{"formula": "tetragonal RuRh6Pt", "sg": "P4/mmm", "xc": "r²SCAN", "density of states at the Fermi energy [per eV per atom]": 1.15}
{"formula": "tetragonal Ta5VSn2", "sg": "P-4m2", "xc": "r²SCAN", "density of states at the Fermi energy [per eV per atom]": 0.89}
{"formula": "cubic NbMn4Ru", "sg": "F-43m", "xc": "r²SCAN", "density of states at the Fermi energy [per eV per atom]": 0.93}
{"formula": "tetragonal Ti4TaPt5", "sg": "P4/mmm", "xc": "r²SCAN", "density of states at the Fermi energy [per eV per atom]": 0.56}